When MgNiAl<sub>9</sub> (space group P6<sub>3</sub>/mmc) is calculated with r2SCAN meta-GGA, the states at the Fermi level is 0.30 per eV per atom.
When HfTi<sub>2</sub>S (space group Cmcm) is calculated with r2SCAN meta-GGA, the states at the Fermi level is 0.60 per eV per atom.